Calculated properties

Within HSE06 with spin–orbit coupling, conduction electrons in As5 I1 Te7 (space group Cm) is found to have a Seebeck coefficient at 900 K and a carrier concentration of 1e+18 cm⁻³ of -256 μV K⁻¹, a Seebeck coefficient at 900 K and a carrier concentration of 1e+19 cm⁻³ of -352 μV K⁻¹, a Seebeck coefficient at 900 K and a carrier concentration of 1e+20 cm⁻³ of -226 μV K⁻¹ and a Seebeck coefficient at 900 K and a carrier concentration of 1e+21 cm⁻³ of -74 μV K⁻¹. Within HSE06 with spin–orbit coupling, p-type conduction in Ag1 La3 S7 Si1 (space group P6₃) is found to have a Seebeck coefficient at 900 K and a carrier concentration of 1e+18 cm⁻³ of 746 μV K⁻¹, a Seebeck coefficient at 900 K and a carrier concentration of 1e+19 cm⁻³ of 548 μV K⁻¹, a Seebeck coefficient at 900 K and a carrier concentration of 1e+20 cm⁻³ of 351 μV K⁻¹ and a Seebeck coefficient at 900 K and a carrier concentration of 1e+21 cm⁻³ of 160 μV K⁻¹.